Simulation summary

1. K5Cd2As3 in #139: DFT (PBEsol) volume of the unit cell (Z = 2) 590.5 Å³
2. Mg2C in Fm-3m: DFT (PBEsol) unit-cell volume 159.6 Å³, number of atoms in the cell 12
3. Ta2MoSi5C8 in #160: DFT (PBEsol) conventional cell volume (hexagonal axes, 48 atoms) 554.6 Å³
4. MoPt2-type WPt2: rev-vdW-DF2 unit cell volume 91.95 Å³, number of atoms in the cell 6
5. Hf2GeTe2 in #165: r2SCAN+D4 unit cell volume 1889 Å³, number of atoms in the cell 70, volume per atom 26.99 Å³
6. ScRu6P4 in P-6m2: r2SCAN meta-GGA conventional cell volume (Z = 1) 149.9 Å³, volume per atom 13.63 Å³
7. orthorhombic tridymite (SiO2) in C2221: SevenNet-0 (machine-learned potential) unit cell volume 378.7 Å³, number of atoms in the cell 24, volume per atom 15.78 Å³
8. lacunar spinel GaV4Se8 in F-43m: PBE0 unit cell volume (Z = 4) 1101 Å³